First-principles data

Rb2NpI4Br2 (C2/m) by r²SCAN+U → convex hull distance ΔE_hull 18 meV per atom, mass density 4.57 g/cm3
SrCa4P8 (C2/m) by r2SCAN → convex hull distance ΔE_hull 7 meV per atom, energy of cohesion 3.93 eV/atom, mass density 2.74 g/cm3
Ba2ZnTeO6 (R-3m) by r2SCAN → convex hull distance ΔE_hull 0.0 meV per atom, energy of cohesion 4.69 eV/atom, mass density 6.63 g/cm3, formation energy per atom including spin-orbit coupling -2.200 eV/atom
TaOIBrCl (C2/m) by r²SCAN+rVV10 → convex hull distance ΔE_hull 5 meV per atom, energy of cohesion 4.75 eV/atom, mass density 5.49 g/cm3, formation energy per atom including spin-orbit coupling -1.657 eV/atom